First-principles data

formula  space group  method  remark  result
a-GeSbSe (atomic ratio Ge:Sb:Se = 16:9:75)  -  r2SCAN with HSE06's shift  a learned potential made the glass; this method failed a lab check: Tauc gap, between like materials  theoretical Tauc gap 1.62 eV
Hf2RhCu  P4/mmm  r²SCAN  -  mean Bader charge (Hf) 1.48 e; mean Bader charge (Rh) -1.71 e; mean Bader charge (Cu) -1.25 e